Computed values

ensemble Monte Carlo (on r2SCAN's valleys corrected by HSE06) gives Sr$_{4}$As$_{2}$O (I4/mmm) an average electron transit velocity for the first 50 nm traveled in a 20 kV/cm field of 0.23 10⁷ cm/s and a v$_{drift}$ (electrons, F = 20 kV/cm) of 0.242 10⁷ cm/s.